| Compound | Space group | Method | Result |
|---|---|---|---|
| Ga2ZnPd4Fe | P4/mmm | r2SCAN meta-GGA | electrons per atom (filled shells, Ga 4s) 1.2; band centre from the Fermi level (filled shells, Ga 4s) -7.43 eV; electrons per atom (filled shells, Ga 4p) 2.5; band centre from the Fermi level (filled shells, Ga 4p) -3.92 eV |
| K2SnO2 | P212121 | r2SCAN meta-GGA | electrons per atom (filled shells, K 3p) 5.9; band centre from the valence band top (filled shells, K 3p) -13.47 eV; electrons per atom (filled shells, Sn 5s) 1.3; band centre from the valence band top (filled shells, Sn 5s) -4.89 eV; electrons per atom (filled shells, Sn 5p) 1.5; band centre from the valence band top (filled shells, Sn 5p) -2.36 eV |
| BaRe2O8·H2O | P-1 | r2SCAN meta-GGA | electrons per atom (filled shells, H 1s) 0.3; band centre from the valence band top (filled shells, H 1s) -6.14 eV |
| MnCo2Te3 | P2_1/m | r2SCAN+rVV10 | electrons per atom (filled shells, Te 5p) 4.4; band centre from the Fermi level (filled shells, Te 5p) -3.20 eV |
| SnGaAg | P4/nmm | r2SCAN meta-GGA | electrons per atom (filled shells, Sn 5s) 1.7; band centre from the Fermi level (filled shells, Sn 5s) -6.70 eV; electrons per atom (filled shells, Sn 5p) 2.5; band centre from the Fermi level (filled shells, Sn 5p) -3.05 eV |
| C26H19N3O6 | C2 | r2SCAN+rVV10 | electrons per atom (filled shells, C 2p) 2.7; band centre from the valence band top (filled shells, C 2p) -4.90 eV; electrons per atom (filled shells, H 1s) 0.7; band centre from the valence band top (filled shells, H 1s) -5.84 eV; electrons per atom (filled shells, O 2p) 4.7; band centre from the valence band top (filled shells, O 2p) -3.43 eV |
| CrZr10Sb5 | I422 | r2SCAN meta-GGA | electrons per atom (filled shells, Zr 4d) 3.2; band centre from the Fermi level (filled shells, Zr 4d) -1.72 eV; electrons per atom (filled shells, Cr 3d) 4.9; band centre from the Fermi level (filled shells, Cr 3d) -1.95 eV; electrons per atom (filled shells, Sb 5s) 1.5; band centre from the Fermi level (filled shells, Sb 5s) -10.30 eV |
| Ti4Sb2AsP | P-3m1 | r2SCAN meta-GGA | electrons per atom (filled shells, Ti 3d) 3.0; band centre from the Fermi level (filled shells, Ti 3d) -2.20 eV; electrons per atom (filled shells, Sb 5s) 1.6; band centre from the Fermi level (filled shells, Sb 5s) -9.75 eV; electrons per atom (filled shells, Sb 5p) 3.7; band centre from the Fermi level (filled shells, Sb 5p) -3.06 eV |